With r2SCAN meta-GGA, we obtain for YCoS₃ [Pnma] a bulk over shear modulus of 1.86, a longitudinal sound speed of 6.02 km/s, a transverse sound speed of 3.37 km/s, a mean sound speed of 3.75 km/s, a Debye temperature of 434 K and a minimum lattice thermal conductivity of 1.1 W/(m K).

With r2SCAN meta-GGA, we obtain for Y₂Zn₅Ge [Cmcm] (remark: metallic, and in good metals electrons carry most of the heat) a bulk over shear modulus of 1.51, a longitudinal sound speed of 5.02 km/s, a transverse sound speed of 2.98 km/s, a mean sound speed of 3.30 km/s, a Debye temperature of 373 K and a minimum lattice thermal conductivity of 0.88 W/(m K).